DFT results

We ran r²SCAN on monoclinic LiAlBr₄ in P2₁/m, #11 and found that its highest zone-centre vibrational wavenumber excluding the longitudinal-optical (LO) shift is 420 cm-1, its position of the strongest Raman peak between 120 and 400 cm⁻¹ is 209 cm-1, its Raman scattering efficiency of the strongest peak in the 120–400 cm⁻¹ range is 141.4 10⁻⁹ per cm and steradian, its combined scattering efficiency of all Raman peaks from 120 to 400 cm⁻¹ (longitudinal optical phonons omitted) is 204.3 10⁻⁹ per cm and steradian and its fraction of the full spectrum's integrated Raman intensity due to the strongest line from 120 to 400 cm⁻¹ is 44 %. We ran r²SCAN on orthorhombic BaRhIn₂ in Cmcm, #63 and found that its highest zone-centre vibrational wavenumber excluding the longitudinal-optical (LO) shift is 157 cm-1, its lowest optical phonon frequency is 62 cm-1 and its in-phase vibration frequency of Ba and its periodic replicas is 82 cm-1. We ran r²SCAN+rVV10 on tetragonal KLi₂Ru₂P₂ in I4/mmm, #139 and found that its highest zone-centre vibrational wavenumber excluding the longitudinal-optical (LO) shift is 354 cm-1, its lowest optical phonon frequency is 43 cm-1 and its in-phase vibration frequency of K and its periodic replicas is 75 cm-1. We ran r²SCAN+rVV10 on cubic NaLiSr₂H₆ in Fm3̄m, #225 and found that its highest zone-centre vibrational wavenumber excluding the longitudinal-optical (LO) shift is 1338 cm-1. When tetragonal YBi(PO₄)₂ in I4̄m2, #119 is calculated with r²SCAN, the highest zone-centre vibrational wavenumber excluding the longitudinal-optical (LO) shift is 1055 cm-1, the position of the strongest Raman peak between 120 and 400 cm⁻¹ is 268 cm-1, the Raman scattering efficiency of the strongest peak in the 120–400 cm⁻¹ range is 19.1 10⁻⁹ per cm and steradian, the combined scattering efficiency of all Raman peaks from 120 to 400 cm⁻¹ (longitudinal optical phonons omitted) is 35.0 10⁻⁹ per cm and steradian and the fraction of the full spectrum's integrated Raman intensity due to the strongest line from 120 to 400 cm⁻¹ is 9 %. When rhombohedral Cs₂AgGaF₆ in R3̄m, #166 is calculated with r²SCAN+rVV10, the highest zone-centre vibrational wavenumber excluding the longitudinal-optical (LO) shift is 564 cm-1, the strongest Raman mode frequency is 564 cm-1, the Raman scattering efficiency of the strongest peak above 50 cm⁻¹ is 19.9 10⁻⁹ per cm and steradian, the total Raman efficiency S_tot for shifts above 50 cm⁻¹ without LO lines is 44.1 10⁻⁹ per cm and steradian and the area of the most intense Raman band as a percentage of the total spectral area is 45 %. We ran r²SCAN on trigonal BaAlSiH in P3m1, #156 and found that its highest zone-centre vibrational wavenumber excluding the longitudinal-optical (LO) shift is 1308 cm-1, its frequency of the most intense IR-active mode is 870 cm-1, its relative contribution of the strongest band to the total infrared intensity is 47 %, its integrated molar absorption coefficient of the strongest IR line is 3504 km/mol per formula unit and its volume-normalized sum of all IR mode intensities is 88.25 km/mol per Å³. We ran r²SCAN+rVV10 on orthorhombic K₂PtAs₂ in Cmcm, #63 and found that its highest zone-centre vibrational wavenumber excluding the longitudinal-optical (LO) shift is 290 cm-1. We ran r²SCAN+rVV10 on orthorhombic SiOF₂ in Pnma, #62 and found that its highest zone-centre vibrational wavenumber excluding the longitudinal-optical (LO) shift is 1240 cm-1, its strongest Raman mode frequency is 505 cm-1, its Raman scattering efficiency of the strongest peak above 50 cm⁻¹ is 19.4 10⁻⁹ per cm and steradian, its total Raman efficiency S_tot for shifts above 50 cm⁻¹ without LO lines is 50.5 10⁻⁹ per cm and steradian and its contribution of the strongest Raman mode to the total peak area above 50 cm⁻¹ (without longitudinal optical modes) is 38 %. When hexagonal KTi₃Bi₅ in P6/mmm, #191 is calculated with r²SCAN+rVV10, the highest zone-centre vibrational wavenumber excluding the longitudinal-optical (LO) shift is 268 cm-1, the lowest optical phonon frequency is 50 cm-1 and the in-phase vibration frequency of K and its periodic replicas is 63 cm-1. We ran r²SCAN on LaCd2Zn2 in I4/mmm and found that its highest zone-centre vibrational wavenumber excluding the longitudinal-optical (LO) shift is 204 cm-1, its lowest optical phonon frequency is 73 cm-1 and its in-phase vibration frequency of La and its periodic replicas is 79 cm-1. When tetragonal BaPd₂P₄ in I4/mmm, #139 is calculated with r²SCAN, the highest zone-centre vibrational wavenumber excluding the longitudinal-optical (LO) shift is 480 cm-1, the lowest optical phonon frequency is 75 cm-1 and the in-phase vibration frequency of Ba and its periodic replicas is 82 cm-1. We ran r²SCAN on Heusler ScPd₂Ga and found that its highest zone-centre vibrational wavenumber excluding the longitudinal-optical (LO) shift is 234 cm-1, its lowest optical phonon frequency is 95 cm-1 and its in-phase vibration frequency of Sc and its periodic replicas is 217 cm-1.